A neutral O interstitial in AuCuSi (space group F-43m) (24-atom cell) was studied in vdW-DF2, where its density of states within about 0.4 eV of the Fermi level equals 0.329 states/eV per atom.
Substitutional Pm on the Nd site (Pm_Nd) in KNdS2 (space group R-3m) (at the chemical potential limit most favorable to the defect) was studied in r2SCAN+rVV10 with HSE06 band edges, where its formation energy with Fermi level at valence band top (charge +2) equals 0.36 eV, its formation energy with Fermi level at valence band top (charge +1) equals -0.06 eV and its formation energy with Fermi level at valence band top (charge 0) equals -0.02 eV.
Within r2SCAN+U, MnPuO4 (space group Cmmm) is found to have a nearest neighbours (Mn–O) of 1.90 Å and a nearest neighbours (Pu–O) of 1.99 Å.
CaB2C6(010) surface (space group Fmm2) was studied in DD-RSH-CAM, as a correction to r2SCAN, where its surface electron affinity by DD-RSH-CAM equals 1.55 eV and its surface ionisation energy by DD-RSH-CAM at the most stable face equals 2.68 eV.
Within r²SCAN, Pd6Te (space group R-3m) is found to have a colour CIELAB (L*) of 81, a colour CIELAB (a*) of 2, a colour CIELAB (b*) of 4 and a colour CIELAB (C*) of 4.
Within HSE06, CsNpPuCl6 (space group C2/c) is found to have a computed band gap of 1.39 eV.
Within r²SCAN, Sr2UVS6 (space group P-1) is found to have a nearest neighbours (V–S) of 2.42 Å, a nearest neighbours (U–S) of 2.59 Å and a nearest neighbours (Sr–S) of 2.98 Å.
CdIn2SnAs4 (space group I-4) was studied in r2SCAN+rVV10, where its shear modulus equals 27 GPa and its Young's modulus equals 70 GPa.
Within PET-OMAD-S (machine-learned potential), LiBiSSe (space group R3m) is found to have a lowest optical phonon at the zone centre (negative if imaginary) of 78.97 cm⁻¹.
Within r²SCAN, a Zr0.8Ba0.2O1.8/GaN gate stack (remark: a learned potential made the glass) is found to have an insulator density of 5.037 g/cm³ and an insulator's optical permittivity of 3.945.
Within HSE06+D3, δ′-LiAl3 (space group Pm-3m) is found to have a bulk modulus of 77 GPa.
Within r²SCAN, NbMoGaC (space group P6_3mc) is found to have an electrons per atom (filled shells, Ga 4p) of 2.1, a band centre from the Fermi level (filled shells, Ga 4p) of -3.34 eV, an electrons per atom (filled shells, C 2p) of 3.1 and a band centre from the Fermi level (filled shells, C 2p) of -5.35 eV.
Within rVV10, C2H6Cl2STe (space group P2_1) is found to have an electron effective mass of 2.38 m_e.
Within rev-vdW-DF2, SnNb2O6 (space group C2/c) is found to have a computed least direct gap of 1.93 eV.
Within HSE06, Nb7Ru(100) surface (space group I4/mmm) (6.9 Å thick) is found to have a density of states within about 0.2 eV of the Fermi level of 0.904 states/eV per atom.
the Nb3In/H-terminated diamond(001) metal-semiconductor junction was studied in r2SCAN with HSE06 band edges (remark: this method failed its lab check), where its electron barrier equals 4.89 eV and its hole barrier equals 0.41 eV.